SrNiGeN (P4/nmm, #129)
functional: PBEsol+DMFT
coefficient of the T-linear term in the electronic heat capacity: 4.032 mJ/(mol K²)

Ti2CrIr2NiAl2 (P-4m2, #115)
functional: PBEsol+DMFT
coefficient of the T-linear term in the electronic heat capacity: 29.520 mJ/(mol K²)

Ti3Zn2Ga (P-3m1, #164)
functional: PBEsol+DMFT
coefficient of the T-linear term in the electronic heat capacity: 17.292 mJ/(mol K²)

TiPtAuZn (I-4m2, #119)
functional: PBEsol+DMFT
coefficient of the T-linear term in the electronic heat capacity: 7.736 mJ/(mol K²)

SrCuRhSb2(100) surface (P4/nmm, #129), 9.1 Å thick layer
functional: PBEsol+DMFT
coefficient of the T-linear term in the electronic heat capacity: 6.975 mJ/(mol K²)

ZrTaFe7 (Cm, #8)
functional: PBEsol+DMFT
coefficient of the T-linear term in the electronic heat capacity: 135.36 mJ/(mol K²)

RuIrO4 (Cmmm, #65)
functional: PBEsol+DMFT
coefficient of the T-linear term in the electronic heat capacity: 11.040 mJ/(mol K²)

Pt3Ni5 (I-4m2), on the lattice of Pt3Pd5
functional: PBEsol+DMFT
coefficient of the T-linear term in the electronic heat capacity: 114.80 mJ/(mol K²)